Calculated properties

DFT (PBE) gives MgFe4Ge2 (P42/mnm) a density ρ of 6.76 g cm⁻³, an E_hull (compound itself excluded from the hull) of 89 meV atom⁻¹, a cohesion energy of 4.14 eV atom⁻¹ and an electronic density of states at the Fermi level N(E_F) of 1.09 per eV per atom.
DFT (PBE) predicts that GaRe2 (I4/mmm) has a density ρ of 16.75 g cm⁻³, an E_hull (compound itself excluded from the hull) of 59 meV atom⁻¹, a cohesion energy of 6.09 eV atom⁻¹ and an electronic density of states at the Fermi level N(E_F) of 0.47 per eV per atom.
r2SCAN+rVV10 gives BaCu2Te2 (I4/mmm) a density ρ of 6.81 g cm⁻³, an E_hull (compound itself excluded from the hull) of 66 meV atom⁻¹ and a cohesion energy of 3.92 eV atom⁻¹.
DFT (PBE) predicts that Sn2Au11Ba5Cs2 (R-3m) has a density ρ of 8.46 g cm⁻³, an E_hull (compound itself excluded from the hull) of 34 meV atom⁻¹, a cohesion energy of 3.16 eV atom⁻¹ and an electronic density of states at the Fermi level N(E_F) of 0.40 per eV per atom.
r2SCAN meta-GGA predicts that Pb2Zr6Se (P-62m) has a density ρ of 8.62 g cm⁻³, an E_hull (compound itself excluded from the hull) of 10 meV atom⁻¹, a cohesion energy of 5.27 eV atom⁻¹ and an electronic density of states at the Fermi level N(E_F) of 0.56 per eV per atom.
r2SCAN+rVV10 gives PdSeCl (P-1) a density ρ of 5.55 g cm⁻³, an E_hull (compound itself excluded from the hull) of 78 meV atom⁻¹ and a cohesion energy of 3.30 eV atom⁻¹.
r2SCAN meta-GGA gives RbVCoH6 (C2/m) a density ρ of 3.85 g cm⁻³, a cohesion energy of 2.85 eV atom⁻¹ and an electronic density of states at the Fermi level N(E_F) of 0.27 per eV per atom.
r2SCAN meta-GGA predicts that BiTlBa2 (Cmcm) (without spin polarization) has a density ρ of 6.12 g cm⁻³, a cohesion energy of 2.85 eV atom⁻¹ and an electronic density of states at the Fermi level N(E_F) of 0.86 per eV per atom.
r2SCAN+rVV10 gives 2H-MoSe2 a density ρ of 6.81 g cm⁻³, an E_hull (compound itself excluded from the hull) of -241 meV atom⁻¹ and a cohesion energy of 4.56 eV atom⁻¹. In the lab, MoSe2 (P63/mmc) shows a density of 6.9 g/cm³ and a cohesive energy of 4.55 eV per atom (heats of formation).
rev-vdW-DF2 gives Bi2Po2Te (R-3m) a density ρ of 8.82 g cm⁻³ and an E_hull (compound itself excluded from the hull) of -17 meV atom⁻¹.
r2SCAN meta-GGA gives TmHfS (Pnma) a density ρ of 9.69 g cm⁻³, an E_hull (compound itself excluded from the hull) of 247 meV atom⁻¹ and an electronic density of states at the Fermi level N(E_F) of 0.61 per eV per atom.
DFT (PBE) gives CsZnAs (P63/mmc) a density ρ of 4.75 g cm⁻³, an E_hull (compound itself excluded from the hull) of -62 meV atom⁻¹ and a cohesion energy of 2.03 eV atom⁻¹.